First-principles data

Within rVV10, the Mg_Sb defect in rhombohedral Sb2Se2Te (R-3m) (1 of 14 replaced) is found to have a unit-cell parameter a of 4.196 Å, a c of 29.36 Å, an average of the 6 shortest interatomic distances from the doping site of 2.942 Å and a relative change in volume per atom of -1.500 %.
The Y_Zr defect in tetragonal ordered Hf0.5Zr0.5CuSn2 (P4mm) (1 of 4 replaced) was studied in r²SCAN, where its unit-cell parameter a equals 4.190 Å, its c equals 9.191 Å, its average of the 12 shortest interatomic distances from the doping site equals 3.150 Å and its relative change in volume per atom equals 1.391 %.